crystal, space group, system, theory, binding energy EB (EF = 0) [eV], XPS binding energy shift [eV], ΔBE (initial-state contribution) [eV], core-hole screening contribution to the binding energy shift [eV]
ZrSnTe, P4/nmm, "Zr 3d core level, reference: zirconium, in space group 194", r2SCAN, 180.11, 1.31, 1.41, -0.10